Computed values

Crystal; Symmetry; Functional; Result; experiment
CdO (cadmium(II) oxide); P6₃mc, hexagonal; DFT-r2SCAN; bulk modulus 108 GPa; CdO (monteponite, Fm-3m): bulk modulus 148 GPa (298 K, isothermal, K' fixed at 4)
Y3PtZn3Si2; P-62m; DFT-r2SCAN; states at the Fermi level 0.42 per eV per atom; -
Sr₆BiSb₂As; P2₁/c, monoclinic; DFT-HSE06; "theoretical least direct gap 1.17 eV; theoretical band gap with spin-orbit coupling 0.96 eV; theoretical least direct gap with spin-orbit coupling 0.99 eV"; -
AgCd₂AlSe₄; I4̄2m, tetragonal; DFT-PBEsol; mean electron mass 0.09 electron masses; -